{"compound": "trigonal BaSrCa2In2", "space_group": "No. 164", "method": "r²SCAN", "absolute value of the nuclear quadrupole coupling constant of strontium [MHz]": 12.0, "max. NQR freq. (Sr) [MHz]": 1.99, "Ca-site Vzz [×10²¹ V/m²]": 1.77, "ηQ(Ca)": 0.00, "absolute value of the nuclear quadrupole coupling constant of calcium [MHz]": 1.75, "max. NQR freq. (Ca) [MHz]": 0.375}